DFT results

Formula; Space group; Functional; Result
Ti2NbBi; Ama2; DFT-r2SCAN; cell volume (Z = 4) 301.9 Å³
RbRaF6; P-3; DFT-r2SCAN; cell volume (24 atoms) 419.0 Å³